Simulation summary

At the DFT (r2SCAN) level, Si3C (space group P-3m1) shows a lowest optical phonon at the zone centre (negative if imaginary) of 100.9 cm⁻¹.
According to r2SCAN+D3(BJ)-ATM, a substitutional Cd impurity at the Cu site in Cu2SiS3 (space group Cmc2_1) (on 1 of 12 sublattice sites) has a net spin moment of the cell of 1 μB and a largest spin moment on one atom of 0.206 μB.
According to DFT (r2SCAN), KLuO2 (space group R-3m) has a vibrational free energy (50 K) of 48 meV/atom, a vibrational free energy (100 K) of 46 meV/atom, a vibrational free energy (200 K) of 34 meV/atom, a vibrational free energy (298 K) of 12 meV/atom, a vibrational free energy (600 K) of -94 meV/atom and a vibrational free energy (1000 K) of -292 meV/atom.
At the hybrid DFT (HSE06) level, PbGeSi (space group P-3m1) ((0001) biaxial strain, ε = +1.2%) shows a volume of 27 Å³/atom.
According to DFT (r2SCAN), Ba2SrAs2 (space group P-3m1) ((0001) biaxial strain, ε = -1.5%) has a lowest optical phonon at the zone centre (negative if imaginary) of 68.74 cm⁻¹.
According to r2SCAN + spin-orbit coupling, PdAl2Cl8 (space group P2_1/c) has a valence spin splitting of 0.00 meV, a valence spin splitting coefficient α of 0.00 eV Å, a conduction spin splitting of 0.00 meV and a conduction spin splitting coefficient α of 0.00 eV Å.
At the HSE06 + spin-orbit coupling level, Al0.5625Ga0.4375As0.6875P0.3125/GaAs on GaAs(001) shows an electron barrier from the first layer into the second of -0.165 eV, a hole barrier from the first layer into the second of -0.421 eV, a calculated first layer's gap of 1.890 eV and a calculated second layer's gap of 1.304 eV.
According to DFT (r2SCAN), Y2NiRh4As3 (space group P-4m2) has a volume of 17 Å³/atom.
According to DFT (r2SCAN), InZrN2 (space group P4/mmm) (in the unit cell of YZrN2) has an elastic constant C13 of 118.4 GPa, an elastic constant C33 of 283.2 GPa, an elastic constant C44 of 49.88 GPa, a Poisson's ratio (Hill average) of 0.309, a longitudinal speed of sound in a polycrystal of 5.969 km/s and a transverse speed of sound in a polycrystal of 3.140 km/s.
According to DFT (r2SCAN), BaCu5P3 (space group Cmcm) has a states at the Fermi level per eV per atom of its element (Ba 5d) of 0.19, a states at the Fermi level per eV per atom of its element (Cu 3d) of 0.20 and a states at the Fermi level per eV per atom of its element (P 3p) of 0.54.
According to DFT (r2SCAN), Ag6Al (space group R-3) has a states at the Fermi level of 0.27 per eV per atom.
At the DFT (r2SCAN) level, Ta2MnCo3 (space group R-3m) shows a site moments (Ta) of -0.36 μB, a site moments (Mn) of 2.51 μB and a site moments (Co) of 0.79 μB.
According to DFT (r2SCAN), CaV2O6 (space group C2/m) (-1.2% biaxial strain in the (001) plane) has a calculated smallest direct gap of 3.199 eV.
According to hybrid DFT (HSE06), Cd4Zn3S4Se3 (space group R3m) has a calculated widest gap near the Fermi level of 1.733 eV and a calculated gap between filled and empty levels of 1.733 eV.
At the DFT (r2SCAN) level, the (10-1) surface plane of NaAl4W3Re4O27 (space group P2_1) shows a work function of 5.3 eV.
At the DFT (r2SCAN) level, Ti3Co2Al (space group P4/mmm) shows a states at the Fermi level per eV per atom of its element (Ti 3d) of 0.87, a states at the Fermi level per eV per atom of its element (Co 3d) of 0.18 and a states at the Fermi level per eV per atom of its element (Al 3p) of 0.071.
At the SOGGA level, Sc4AsSb2Bi (space group P2/m) shows a calculated band gap of 0.0 eV.
At the DFT (r2SCAN) level, TmMgGa (space group P-62m) shows an electrons per atom (filled shells, Tm 5d) of 2.2, a band centre from the Fermi level (filled shells, Tm 5d) of -2.11 eV, an electrons per atom (filled shells, Ga 4s) of 1.3, a band centre from the Fermi level (filled shells, Ga 4s) of -6.65 eV, an electrons per atom (filled shells, Ga 4p) of 3.1 and a band centre from the Fermi level (filled shells, Ga 4p) of -2.13 eV.
According to DFT (r2SCAN), Sr2Ag12Al5 (space group R-3m) has a permittivity at 633 nm (ε1) of -17 and a permittivity at 633 nm (ε2) of 13.
At the DFT (PBEsol) level, Al3PSb2 (space group I-4m2) shows a lowest optical phonon at the zone centre (negative if imaginary) of 57.76 cm⁻¹, a mean lattice thermal conductivity at 300 K of 22.71 W/(m K), a lattice thermal conductivity across the c axis at 300 K of 25.14 W/(m K) and a mean lattice thermal conductivity at 300 K with a single isotope of each element of 23.01 W/(m K).
At the r2SCAN+U level, CrSnO4 (space group C2/m) (T/K = 300) shows a frequency below which heat is carried (50%) of 108 cm-1 and a frequency below which heat is carried (90%) of 263 cm-1.
At the r2SCAN with HSE06 band edges level, a Zn vacancy in defect chalcopyrite zinc gallium selenide shows an emission width at 300 K (electron capture at charge -1) of 0.31 eV.
At the hybrid DFT (HSE06) level, tin sesquiselenide (space group R-3m) shows a calculated band gap of 0.0 eV.
At the DFT (r2SCAN) level, KSbBr2F4 (space group P4_2/m) shows an electron mass (in the ab plane) of 0.78 m_e and an electron mass (along c) of 3.8 m_e.